Calculated properties

K3CuS2 (R-3c)
functional: a calculation of effective masses (r2SCAN on HSE06's structure, without spin-orbit coupling)
vertical energy spacing from the valence band edge to the next band below: 0.04 eV

Sr4SbAsO (I4mm)
functional: r2SCAN and r2SCAN+rVV10
largest component of the Pockels tensor: 1.61 pm/V
maximum electro-optic figure of merit n³r: 29.8 pm/V
highest n³r normalized by the relative permittivity in the field direction: 2.08 pm/V

HfPtS4 (C2/m)
functional: GAM
remark: doubtful: it includes the strain energy of another functional's geometry
heat of formation: -0.53 eV per atom

Mg3MnSe4 (P-43m)
functional: r2SCAN+rVV10
energy separation to the next valence band of the same spin: 0.00 eV